Simulation summary

* Cu₂Pd₂Er₅ (space group I4/mmm): r²SCAN volume of the conventional unit cell (18 atoms) 387.2 Å³
* AlAsO₃ (space group Pnma): r²SCAN+D4 volume of the conventional unit cell (Z = 4) 195.2 Å³
* Ta₃LiN₄ (space group Pmma): r²SCAN volume of the conventional unit cell 160.6 Å³, number of atoms in the cell 16
* ScSi2 (space group Fm-3m): r²SCAN volume of the conventional unit cell 241.2 Å³, number of atoms in the cell 12
* MgHgCd₂S₄ (space group Pmm2): HSE volume of the conventional unit cell 198.8 Å³, number of formula units Z 1
* MnCu₂GeS₄ (space group I-42m): GGA-PBEsol volume of the conventional unit cell 296.5 Å³, number of formula units Z 2, volume per atom 18.53 Å³
* Na₂Sb₂TeSe₃ (space group P1): GGA-PBEsol volume of the conventional unit cell 221.1 Å³, number of atoms in the cell 8
* BaSn3 (space group P63/mmc): r²SCAN volume of the conventional unit cell (8 atoms) 258.5 Å³
* VTe2 (space group P63mc): rev-vdW-DF2 volume of the conventional unit cell 150.9 Å³, number of atoms in the cell 6
* Nb3W4Mo (space group P4/mmm): GGA-PBEsol volume of the conventional unit cell 129.5 Å³, number of formula units Z 1
* CsRbI2 (space group P4/mmm): r²SCAN+rVV10 volume of the conventional unit cell (4 atoms) 176.6 Å³
* Bi₃ScS₆ (space group P2₁/m): PET-OMAD-S+D3(BJ) (machine-learned potential) volume of the conventional unit cell 448.4 Å³, number of formula units Z 2